Within r2SCAN+U, orthorhombic F5FeIn (Immm) is found to have a ⟨μ_spin(Fe)⟩ including induced moments of 4 μB.